Computed values

1. MgNH (P6/m): r2SCAN meta-GGA α_e 1.68, polaron binding energy for electrons 114 meV, polaron effective mass m*_p (electron) 0.54 m_e, Fröhlich polaron coupling constant for holes 5.64, effective longitudinal optical phonon frequency 66 meV
2. BaCdGeS4 (Fdd2): r2SCAN+rVV10 conduction-band effective mass along b 0.71 m_e, electron effective mass along a 1.8 m_e, m_e* along c 2.8 m_e
3. (102) Ga2SrSi2O8 surface (P21/c), top layer GaO2, then Ga, from the bulk band edges: r2SCAN meta-GGA surface ionization potential (IP) 7.7 eV
4. MnCu3 (P63/mmc): r2SCAN meta-GGA Cu-site V_zz 1.01 ×10²¹ V/m², (V_xx − V_yy)/V_zz at the Cu site 0.48, unsigned quadrupole coupling constant (QCC) of Cu 5.37 MHz, highest ν_NQR(Cu) 2.79 MHz